Simulation summary

| Crystal | Space group | Case | Method | Result |
|---|---|---|---|---|
| Ba$_2$WO$_3$F$_4$ | Cc, no. 9 | interstitial H atom | HSE06 hybrid DFT | transition level above valence band (+1/0) 4.05 eV; transition level below conduction band (+1/0) 1.24 eV |
| AgZr2F11 | Ibam | - | r2SCAN shifted to the HSE06 gap | refractive index at 589 nm (along a) 1.50; refractive index at 589 nm (along b) 1.75; refractive index at 589 nm (along c) 1.82 |
| I41/a BaAu2O4(100) on Pmn21 Ag3PS4(110) | - | - | r2SCAN+rVV10 | work of separation 1.27 J/m²; shortest distance across 1.59 Å; interface dipole 0.384 eV |
| Cu2Al2Se3S | C2 | electrons | r2SCAN + SOC | Seebeck coefficient at 600 K (doping 1e+18 per cm³) -369 μV/K; Seebeck coefficient at 600 K (doping 1e+19 per cm³) -184 μV/K; Seebeck coefficient at 600 K (doping 1e+20 per cm³) -72 μV/K |